| crystal | symmetry | method | remark | result |
|---|---|---|---|---|
| Fr3(B12H12)Br | R-3m, #166 | DFT (r2SCAN) | - | unit-cell volume (hexagonal axes) 1185 Å³; number of atoms in the cell 84; volume per atom 14.11 Å³ |
| PbGa2S2Se2 | Cccm, #66 | r2SCAN+rVV10 | - | unit-cell volume 688.7 Å³; number of atoms in the cell 28; volume per atom 24.60 Å³ |
| Rh2Te3 | R-3c | DFT (r2SCAN) | - | unit-cell volume (hexagonal axes, 30 atoms) 694.8 Å³; volume per atom 23.16 Å³ |
| Cr2FeCoAl8 | I4/mmm, #139 | DFT (PBEsol) | not the ground state | unit-cell volume 316.0 Å³; number of formula units Z 2 |
| Mg3Cd3Zn2O8 | P4mm, #99 | DFT (PBEsol) | - | unit-cell volume (16 atoms) 175.8 Å³ |
| La4RhAg2In | R-3m, #166 | DFT (PBEsol) | - | unit-cell volume (hexagonal axes, Z = 3) 619.9 Å³ |
| SrNiPd4Sb3 | Cmcm, #63 | DFT (r2SCAN) | - | unit-cell volume (36 atoms) 738.7 Å³; volume per atom 20.52 Å³ |
| CuCd2GaS4 | Cm, #8 | hybrid DFT (HSE06) | - | unit-cell volume (16 atoms) 368.2 Å³ |
| RuRhGa2 | Fm-3m, #225 | DFT-LDA | - | unit-cell volume 210.3 Å³; number of atoms in the cell 16; volume per atom 13.15 Å³ |
| Y2CF2 | P-3m1, #164 | DFT (PBEsol) | - | unit-cell volume 72.07 Å³; number of formula units Z 1 |
| Lu2CrO6 | P21/m | r2SCAN+U | - | unit-cell volume 229.1 Å³; number of atoms in the cell 18; volume per atom 12.73 Å³ |
| ScIr2In | P4/mmm, #123 | rMS-RPBEl | - | unit-cell volume (Z = 1) 66.14 Å³ |
| Bi2O3 | Pnma, #62 | DFT (r2SCAN) | - | unit-cell volume (Z = 4) 368.4 Å³ |
| LaIn3 | Pm-3m, #221 | DFT (PBEsol) | - | unit-cell volume (4 atoms) 104.2 Å³ |
| Ca6AgAuIn4 | I4/mmm, #139 | HISS | - | unit-cell volume 663.3 Å³; number of formula units Z 2; volume per atom 27.64 Å³ |
| CoNi3Ge2Si2 | Pm, #6 | DFT (r2SCAN) | - | unit-cell volume (Z = 1) 99.78 Å³ |
| W | Im-3m, #229 | DFT (PBE) | - | unit-cell volume 32.27 Å³; number of atoms in the cell 2 |
| V4AlC2S | P-6m2 | DFT (r2SCAN) | - | unit-cell volume (Z = 1) 92.40 Å³ |
| SrHg | Cmcm, #63 | DFT (PBEsol) | - | unit-cell volume 256.0 Å³; number of atoms in the cell 8 |
| Mn3O2(BO3) | P2/m, #10 | r2SCAN+U | - | unit-cell volume 185.8 Å³; number of formula units Z 2 |
| (N3S4)(HSO4) | P1 | r2SCAN+D4 | - | unit-cell volume (13 atoms) 205.8 Å³ |
| Li2MgY3S6 | C2/m, #12 | r2SCAN-L | doubtful: the cell isn't fully relaxed | unit-cell volume (24 atoms) 468.7 Å³ |
| Nb3Mo3PbSi | R3, #146 | DFT (r2SCAN) | - | unit-cell volume (hexagonal axes, 24 atoms) 403.1 Å³; volume per atom 16.80 Å³ |
| WNi6Pt5 | Immm, #71 | DFT (r2SCAN) | - | unit-cell volume 311.3 Å³; number of formula units Z 2; volume per atom 12.97 Å³ |
| NbTiW4CN5 | Pm, #6 | hybrid DFT (HSE06) | - | unit-cell volume 120.5 Å³; number of formula units Z 1; volume per atom 10.04 Å³ |
| (H3O)NaH3IO6 | R3, #146 | r2SCAN+rVV10 | - | unit-cell volume (hexagonal axes) 410.4 Å³; number of formula units Z 3; volume per atom 9.120 Å³ |
| Li2IrIn | F-43m, #216 | DFT (r2SCAN) | - | unit-cell volume (16 atoms) 245.6 Å³ |
| TiNbO4 | P21, #4 | SevenNet-0 (machine-learned potential) | - | unit-cell volume 145.0 Å³; number of formula units Z 2; volume per atom 12.08 Å³ |
| YFe4B4 | P42/n | DFT (PBE) | - | unit-cell volume 184.1 Å³; number of atoms in the cell 18; volume per atom 10.23 Å³ |
| CsAsF4 | C2, #5 | DFT (r2SCAN) | - | unit-cell volume (12 atoms) 255.7 Å³ |
| Rb2Ba2FeNb3O12 | R3m, #160 | r2SCAN+U | - | unit-cell volume (hexagonal axes, 120 atoms) 1615 Å³ |
| α-LaB3O6 | - | DFT (PBE) | - | unit-cell volume (Z = 4) 433.2 Å³ |